cubic Laves phase YbCo$_{2}$ by DFT-r2SCAN -> electrons per atom (filled shells, Yb 5d) 2.3, band centre from the Fermi level (filled shells, Yb 5d) -2.73 eV, electrons per atom (filled shells, Yb 4f) 13.6, band centre from the Fermi level (filled shells, Yb 4f) -0.60 eV, electrons per atom (filled shells, Co 3d) 7.7, band centre from the Fermi level (filled shells, Co 3d) -2.53 eV
RbOsBr$_{6}$ [R$\bar{3}$m] by r²SCAN+rVV10 -> energy above hull 10 meV/atom, cohesive energy 2.97 eV/atom, density 4.98 g/cm³, formation energy with spin-orbit coupling -0.684 eV/atom
Ag2HgSeCl2 [Cmc21] by r²SCAN+rVV10 -> mean electron mass 0.33 m_e
Cd2SnSiP4 [I-4], Tm on Cd's site, site 2c at 0 0.5 0.25 by r²SCAN with HSE06 band edges -> unpaired electrons outside 4f shells (charge +1) 0.00, unpaired electrons outside 4f shells (charge 0) 1, unpaired electrons outside 4f shells (charge -1) 0.00
SrPbZn2O2S2 [P3m1], -1.2% uniaxial strain along [11-20] by DD-r²SCANH -> calculated smallest direct gap 3.807 eV, median energy of the optical transitions 7.521 eV
double perovskite Sr$_{2}$AlTaO$_{6}$ [Fm$\bar{3}$m] by QSGW -> calculated smallest direct gap 6.600 eV
δ′-NbN [P63/mmc], -0.8% uniaxial strain along [0001] by HSE12 -> lowest optical phonon at the zone centre (negative if imaginary) 186.9 cm⁻¹
MgRh$_{3}$Al$_{2}$ [P$\bar{3}$m1] by DFT-r2SCAN -> colour CIELAB (L*) 77, colour CIELAB (a*) 1, colour CIELAB (b*) 3, colour CIELAB (C*) 3
Al3BSbAs3 [Amm2] by DFT (LDA) -> volume 21.2 Å³/atom
Tl3SrGa3I8 [R-3m] by r²SCAN+rVV10 -> energy above hull 90 meV/atom, cohesive energy 2.75 eV/atom, density 5.27 g/cm³, formation energy with spin-orbit coupling -0.728 eV/atom
BaBi$_{3}$Fe$_{3}$TiO$_{12}$ [R3] by r²SCAN+U -> elastic constant (C15) -1.8 GPa
Ba$_{2}$HoTaO$_{6}$ [I4/m] by DFT-r2SCAN -> quadrupole coupling size (Ta) 14.8 MHz, highest NQR line (Ta) 3.18 MHz
BiPdTeO$_{6}$ [P$\bar{3}$1c] by DFT-r2SCAN -> volume 13.4 Å³/atom
Fe2P2O7·2H2O [P21/c] by r²SCAN+U -> electron density of states mass 18 m_e, effective density of conduction states at 300 K 1.9e+21 per cm³, distance to the next conduction band of its spin 0.00 eV, hole density of states mass 27 m_e, effective density of valence states at 300 K 3.6e+21 per cm³, distance to the next valence band of its spin 0.00 eV
Sr$_{2}$VWO$_{6}$ [Fm$\bar{3}$m] by r²SCAN+U (remark: has imaginary modes) -> most imaginary phonon frequency -100 cm-1, highest phonon frequency 772 cm-1
(110)-oriented Y$_{3}$Cu surface [P4/mmm], 9.8 Å film by DFT-HSE06 -> work function 2.80 eV
Y$_{2}$Pt$_{3}$GaSn$_{4}$ [P$\bar{4}$m2] by DFT-r2SCAN -> states at the Fermi level 0.24 per eV per atom
YPdSi [P63/mmc] by DFT (LDA) -> energy of formation -1.00 eV/atom
YPt$_{3}$P [P4mm], -1% biaxial strain in the (001) plane by DFT-r2SCAN -> lowest optical phonon at the zone centre (negative if imaginary) 75.80 cm⁻¹
LiCaCrF$_{6}$ [P$\bar{3}$1c] by r²SCAN + SOC -> magnetic anisotropy constant 0.017 MJ/m³, magnetic anisotropy energy 0.012 meV per magnetic atom, spin magnetisation 0.32 T
YBi$_{2}$TaO$_{7}$ [Imma] by DFT-r2SCAN -> energy of formation -2.45 eV/atom
Mo$_{2}$Ru$_{5}$AlB$_{2}$ [P4/mbm] by DFT-r2SCAN -> shear modulus 189 GPa, Young's modulus 466 GPa, Poisson ratio 0.23, density 10 g/cm³, hydrostatic bulk modulus 292 GPa, universal anisotropy index 0.03
Sc$_{5}$NbZn$_{4}$ [P4/mmm] by DFT-r2SCAN -> energy of formation -0.27 eV/atom
SnGe3O8 [Immm] by DFT-r2SCAN -> thermal pressure at 300 K (a) 3.6 MPa/K, thermal pressure at 300 K (b) 3.0 MPa/K, thermal pressure at 300 K (c) 4.6 MPa/K
In$_{4}$N$_{3}$As [Pmm2] by HSEsol -> lowest optical phonon at the zone centre (negative if imaginary) 64.33 cm⁻¹
Ti2Ta3WC3 [P3m1] by DFT-PBEsol -> lattice constant a 3.051 Å, lattice constant c 14.54 Å, density 12.16 g/cm³, mean distance to the nearest neighbour 2.140 Å
HgV$_{2}$O$_{6}$ [Pbca] by r²SCAN shifted to the HSE06 gap -> refractive index at long wavelengths 2.44, electronic permittivity 5.94, refractive index at 589 nm 2.57, birefringence at long wavelengths 0.256, birefringence at 589 nm 0.314, Abbe number 14
FrGdCdSe$_{3}$ [Cmcm] by r²SCAN+rVV10 -> field gradient Vzz (Cd) -7.25 ×10²¹ V/m², field gradient's asymmetry (Cd) 0.02
Rb$_{2}$Al$_{2}$Sb$_{2}$O$_{7}$ [P$\bar{3}$m1], at 600 K by DFT-r2SCAN -> median speed (heat carriers along the worst direction) 1.7 km/s, median lifetime (heat carriers along the worst direction) 3.4 ps
a-ZrO$_{2}$–crystalline W$_{3}$MoC$_{4}$ interface, with 2 O/nm² at the interface by DFT-r2SCAN (remark: a learned potential made the glass) -> work function of the parted electrode 5.286 eV, unrelaxed work of separation 2.943 J/m²
Mn4FeGe [Cm] by DFT-r2SCAN -> shear modulus 49 GPa, Young's modulus 125 GPa
FeSi$_{4}$P$_{4}$ [P1] by r²SCAN shifted to the HSE06 gap -> calculated onset above band gap 0.48 eV, onset of direct absorption at 10 per μm 2.67 eV, direct absorption at 589 nm 0.055 per μm, efficiency of an ideal solar cell 0.5 μm thick by direct absorption 13.0 %